Calculated properties

Compound, Symmetry, Theory, Result
InP3Rb6, #1, r2SCAN+rVV10, unit-cell volume (20 atoms) 716.8 Å³; volume per atom 35.84 Å³
NNi2Sc6, #14, DFT (r2SCAN), volume of the unit cell (18 atoms) 323.3 Å³
Cu6NiGeS8, F-43m, DFT (r2SCAN), unit-cell volume 1117 Å³; number of atoms in the cell 64; volume per atom 17.46 Å³
MgSiSb2, P3m1, r2SCAN+D3(BJ), unit-cell volume 120.8 Å³; number of formula units Z 1
W2SiGe3, Amm2, DFT (PBEsol), unit-cell volume (12 atoms) 174.2 Å³
PoSn, #160, r2SCAN+rVV10, "unit-cell volume (hexagonal axes, 6 atoms) 205.9 Å³; volume per atom 34.31 Å³"
Cs2TiBr3I3, R3m, DFT (r2SCAN), unit cell volume (hexagonal axes) 1082 Å³; number of formula units Z 3
BaMg5Ni2, C2/m, DFT (PBEsol), cell volume V (16 atoms) 351.2 Å³
PdIn, C2/m, DFT (PBEsol), cell volume V 365.8 Å³; number of atoms in the cell 20; volume per atom 18.29 Å³
BGa2Pd3, #25, DFT (PBEsol), unit cell volume 81.89 Å³; number of formula units Z 1
tantalum oxyphosphate, #85, DFT (r2SCAN), cell volume V 166.2 Å³; number of atoms in the cell 14
AlBN2, #156, DFT (PBE), unit-cell volume 66.78 Å³; number of atoms in the cell 8
osmium dioxide, #14, DFT (PBEsol), unit cell volume (12 atoms) 123.7 Å³; volume per atom 10.31 Å³
Fe3Mn8Nb, #156, N12, unit cell volume 134.6 Å³; number of atoms in the cell 12
LiTi, #129, optB88-vdW, cell volume (Z = 2) 73.21 Å³
CoPd3Si8, #47, MACE-MPA-0 (machine-learned potential), cell volume (Z = 1) 185.1 Å³